{"compound": "ZnNi2SeO6", "space_group": "R-3", "system": "temperature: 300", "method": "Boltzmann equation in PET-OMat, on a structure that the potential relaxed and DFT didn't", "directionally averaged lattice contribution to the thermal conductivity at 300 K (MLFF + BTE) [W/m·K]": 4.46, "largest principal value of the lattice thermal conductivity tensor at 300 K (machine learning interatomic potential, phonon BTE) [W/m·K]": 5.75, "lowest directional lattice thermal conductivity at 300 K from the Boltzmann transport equation with a machine-learning interatomic potential [W/m·K]": 1.87, "κL,max/κL,min at 300 K (MLIP, BTE)": 3.07, "isotopically pure mean κL at 300 K (MLIP, BTE) [W/m·K]": 4.53, "average fractional linewidth Γ/ω at T = 300 K from the phonon BTE with an ML potential [%]": 2.22}
{"compound": "Ni₃TeO₆", "space_group": "Ia3̄", "system": "temperature: 300", "method": "Boltzmann equation in PET-OMat, on a structure that the potential relaxed and DFT didn't", "directionally averaged lattice contribution to the thermal conductivity at 300 K (MLFF + BTE) [W/m·K]": 5.57, "largest principal value of the lattice thermal conductivity tensor at 300 K (machine learning interatomic potential, phonon BTE) [W/m·K]": 5.57, "lowest directional lattice thermal conductivity at 300 K from the Boltzmann transport equation with a machine-learning interatomic potential [W/m·K]": 5.57, "κL,max/κL,min at 300 K (MLIP, BTE)": 1.00, "isotopically pure mean κL at 300 K (MLIP, BTE) [W/m·K]": 5.59, "average fractional linewidth Γ/ω at T = 300 K from the phonon BTE with an ML potential [%]": 2.87}